First-principles data

At the SCAN level, Al₂Cu₂IrPtTi₂ (P4̄m2) (remark: doubtful: the average over energy may be far from the value at the Fermi level itself, and can even change the other way) shows a DOS within ~0.2 eV of EF of 0.583 states/eV per atom.